Computed values

1. C2PSTa4 in P-6m2, No. 187: r²SCAN volume of the conventional unit cell (8 atoms) 108.5 Å³
2. NiCuAl2 intermetallic in R3m, No. 160: PET-OMAD-S (machine-learned potential) unit cell volume (hexagonal axes) 156.4 Å³, number of formula units Z 3
3. Ag3Al5S9 (silver aluminum sulfide) in P1, No. 1: r2SCAN+rVV10 unit cell volume 718.8 Å³, number of formula units Z 2, volume per atom 21.14 Å³
4. SnSiO4 in C2221: GGA-PBEsol conventional cell volume 387.0 Å³, number of atoms in the cell 24
5. C18H48Ge5 in R3, No. 146: r2SCAN+rVV10 volume of the unit cell (hexagonal axes) 1936 Å³, number of atoms in the cell 213
6. Sc2ZrPt3 in Immm: HSE conventional cell volume 224.7 Å³, number of atoms in the cell 12
7. Li2YF5 (lithium yttrium fluoride) in Pmmn, No. 59: DFT-LDA cell volume (Z = 2) 180.0 Å³
8. CaCoFePSi in Imm2, No. 44: rev-vdW-DF2 unit cell volume (Z = 2) 143.7 Å³